When strontium silver antimonide (SrAg₆Sb₂) [P4/mmm] is calculated with DFT (r2SCAN), the per-atom electron population of the occupied Ag(4d) states is 9.9, the Ag 4d-band center vs. E_F (occupied states) is -4.80 eV, the per-atom electron population of the occupied Sb(5s) states is 1.8, the Sb 5s-band center vs. E_F (occupied states) is -9.46 eV, the per-atom electron population of the occupied Sb(5p) states is 4.2 and the Sb 5p-band center vs. E_F (occupied states) is -2.82 eV.
When Rb3Cu2Cl7 [Ccce] (at 300 K) is calculated with r²SCAN+rVV10, the median mean free path of heat-carrying phonons is 10 nm, the median heat-carrier speed is 1.8 km s⁻¹ and the median heat-carrier lifetime is 4.7 ps.
When a BiI₃/InSe van der Waals heterostructure is calculated with r²SCAN+rVV10 with HSE06 band edges, the electron barrier from InSe into BiI₃ is -0.544 eV.
We ran DFT (r2SCAN) on Pr2BiO2 [I4/mmm] and found that its compression modulus is 67 GPa.
We ran r²SCAN+U on ZnMnO(AsO₄) [Pnma] and found that its depth of the opposite-spin VBM below the overall VBM is 1.36 eV and its E_CBM(opposite spin) − E_CBM is 1.23 eV.
When copper manganese hafnium sulfide (Cu₂MnHfS₄) [I4̄2m] is calculated with DFT (r2SCAN), the copper phonon band centre is 107 cm-1, the manganese phonon band centre is 158 cm-1, the hafnium phonon band centre is 119 cm-1 and the sulfur phonon band centre is 264 cm-1.
When intermetallic AgGa₉Al₂ [C2/m] is calculated with DFT (r2SCAN), the G is 20.3 GPa, the Young's modulus is 54.9 GPa, the lateral contraction ratio ν is 0.35, the mass density is 6.08 g/cc, the bulk modulus (K) is 60.0 GPa and the universal anisotropy index A^U is 2.3.
When AgNi(SO₄)₂ [C2/m] is calculated with r²SCAN+U, the electron effective mass is 1.70 m₀.
We ran r²SCAN+U on calcium magnesium neptunium oxide (CaMg₂NpO₆) [R3] and found that its mean Ca Bader volume is 11.6 Å3, its mean Mg Bader volume is 4.8 Å3, its mean Np Bader volume is 14.2 Å3 and its mean O Bader volume is 14.7 Å3.
We ran r²SCAN with HSE06 band edges on a Nb₃Ni/amorphous Al₂O₃ gate stack (remark: a learned potential made the glass; doubtful) and found that its E_F − E_v at the interface is 4.484 eV.
We ran r²SCAN with HSE06 band edges on interstitial Sc in Sc6WO12 [R-3] (remark: further charges may be stable) and found that its no-phonon line energy for hole trapping by the defect in charge state +2 is 3.59 eV, its Franck–Condon shift for hole capture at charge +2 is 1.37 eV, its luminescence band maximum for radiative capture of a hole by the defect with charge +2 is 2.22 eV and its spectral width of the emission at T = 300 K (h⁺ capture, initial q = +2) is 0.76 eV.
When RbZn(HSeO₃)₂Br [P2/c] is calculated with DFT (r2SCAN), the valence-band separation E_v1 − E_v2 is 0.09 eV.
When Tl₄P₂O₇ [P3̄m1] is calculated with DFT (r2SCAN), the mass density is 7.56 g/cc, the formation energy ΔE_cp relative to the most competing phases is 11 meV per atom and the energy of cohesion is 4.48 eV per atom. In experiments on Tl4P2O7 (monoclinic), the density is 6.786 g/cm³ (293 K).
We ran DFT (LDA) on CaGeF6 [Fm-3m] (remark: doubtful) and found that its hole eff. mass (directional harmonic avg.) is 4.421 m₀.
We ran DFT (PBEsol) on calcium strontium aluminum arsenide (Ca₂SrAl₂As₄) [C2/m] and found that its smallest first-neighbour distance of arsenic is 2.442 Å and its maximum first-shell bond length around arsenic is 2.575 Å.
We ran r²SCAN+U and HSE06 on strontium chromium hafnium oxide (Sr₃Cr₂HfO₉) [C2] and found that its highest polar LO phonon frequency is 850 cm-1.
When zirconium silver carbide (Zr₂AgC) [R3̄m] is calculated with DFT (r2SCAN), the ε_1 at 633 nm is -2.3 and the imaginary part of the dielectric function at 633 nm is 9.1.
When the (101) surface of strontium aluminum germanide (Sr₂AlGe₃) [Pnma] is calculated with DFT (r2SCAN), the surface energy per unit area is 0.7 J m-2.
We ran r²SCAN with spin–orbit coupling on electron carriers in CaTi(BO₃)₂ [R3̄] (remark: The electrons are so heavy that they may hop rather than move in bands, which the calculation assumes) and found that its Seebeck coefficient α for a doping density of 1e+18/cm³ at 300 K is -812 μV/K, its Seebeck coefficient α for a doping density of 1e+19/cm³ at 300 K is -614 μV/K, its Seebeck coefficient α for a doping density of 1e+20/cm³ at 300 K is -416 μV/K and its Seebeck coefficient α for a doping density of 1e+21/cm³ at 300 K is -224 μV/K.
When the point defect In_Zn in zinc platinum fluoride (ZnPtF₆) [R3̄] is calculated with r²SCAN with HSE06 band edges (remark: further charges may be stable), the no-phonon line energy for hole trapping by the defect in charge state 0 is 2.51 eV, the Franck–Condon shift for hole capture at charge 0 is 1.03 eV, the mean phonon energy of the q → q + 1 hole-capture transition with q = 0 is 52 meV, the HR factor S, lower limit (h⁺ capture, charge state 0) is 19.7, the classical activation barrier to radiationless hole capture at a centre of charge 0 is 0.53 eV and the luminescence band maximum for radiative capture of a hole by the defect with charge 0 is 1.48 eV.
When the (111) surface of tantalum ruthenium arsenide (TaRuAs) [F4̄3m] (top layer As, then Ru, from the bulk band edges) is calculated with DFT (r2SCAN), the surface ionization energy is 5.3 eV.
We ran DFT (r2SCAN) on the (10-17) surface of Sc2SnTe [R-3m] and found that its electron work function is 4.3 eV.
We ran hybrid DFT (HSE06) on NbCoPd [Imm2] (remark: doubtful; without LO-TO splitting) and found that its maximum zone-center phonon frequency (no LO-TO splitting) is 241 cm-1.
We ran hybrid DFT (HSE06) on the point defect Cᵢ in La₁₈.₁₈O₆₃.₆₄Si₁₈.₁₈ glass (remark: this method failed its lab check; a learned potential made the glass) and found that its site-to-site standard deviation of the ε(+4/+3) transition level relative to the valence band maximum is 1.08 eV, its site-to-site standard deviation of the ε(+3/+2) transition level relative to the valence band maximum is 0.87 eV, its site-to-site standard deviation of the ε(+2/+1) transition level relative to the valence band maximum is 0.68 eV, its site-to-site standard deviation of the ε(0/-1) transition level relative to the valence band maximum is 0.41 eV, its site-to-site standard deviation of the ε(-1/-2) transition level relative to the valence band maximum is 0.89 eV and its site-to-site standard deviation of the ε(-2/-3) transition level relative to the valence band maximum is 0.63 eV.